WC-type ruthenium monoboride (at p = 4.5 GPa) was studied in r2SCAN, where its change in volume equals -1.347 %. rhombohedral lanthanum gallium oxide (R-3c) (at p = 15 GPa) was studied in r2SCAN, where its change in volume equals -6.619 %.